r2SCAN meta-GGA predicts that EuPtSi (europium platinum silicide) (P2$_{1}$3, no. 198) has a vibrational entropy (50 K) of 19.5 J/(mol K), a vibrational entropy (100 K) of 48.3 J/(mol K), a vibrational entropy (200 K) of 87.9 J/(mol K), a vibrational entropy (298 K) of 114.6 J/(mol K), a vibrational entropy (600 K) of 164.7 J/(mol K) and a vibrational entropy (1000 K) of 202.5 J/(mol K).
r2SCAN meta-GGA gives AcOCl (P4/nmm, no. 129) a vibrational entropy (50 K) of 10.5 J/(mol K), a vibrational entropy (100 K) of 32.4 J/(mol K), a vibrational entropy (200 K) of 68.7 J/(mol K), a vibrational entropy (298 K) of 94.2 J/(mol K), a vibrational entropy (600 K) of 143.7 J/(mol K) and a vibrational entropy (1000 K) of 181.2 J/(mol K).